- AlSe (space group P6_3/mmc), carriers: holes, per-atom: 0.1: r2SCAN meta-GGA SC transition temperature (r2SCAN, hole-doped, 0.1 h⁺/atom) 3.9 K, r2SCAN-based critical temperature for superconductivity in anisotropic theory under p-type doping of 0.1 holes per atom 4.1 K, e-ph coupling parameter for 0.1 doped holes per atom using the r²SCAN functional 0.78, logarithmic average phonon frequency ω_log at 0.1 holes per atom in r2SCAN 8.0 meV